Simulation summary

At the DFT (r2SCAN) level, YP5 (space group P21/m) shows a splitting of the top two valence bands of 0.20 eV.
According to DD-RSH-CAM, a nitrogen monovacancy in beta-Li3BN2 (Wyckoff 4e, x = 0.49, y = 0.2, z = 0.13) (remark: further charges may be stable) has a trap level E_t − E_v (+/0) of 4.33 eV, a trap depth E_c − E_t (+/0) of 1.59 eV, a trap level E_t − E_v (0/−) of 5.04 eV, a trap depth E_c − E_t (0/−) of 0.88 eV, a trap level E_t − E_v (−/2−) of 5.58 eV and a trap depth E_c − E_t (−/2−) of 0.34 eV.